Simulation summary

We ran PBEsol on Hf3ZrMo2N6 [P-6m2] and found that its C33 is 498.1 GPa, its C44 is 76.75 GPa, its polycrystalline Poisson's ratio ν (Hill average) is 0.330, its longitudinal wave velocity of the polycrystalline aggregate is 6.241 km/s, its transverse sound velocity v<sub>t</sub> of the polycrystalline aggregate is 3.142 km/s and its Debye characteristic temperature from elastic data is 473.1 K.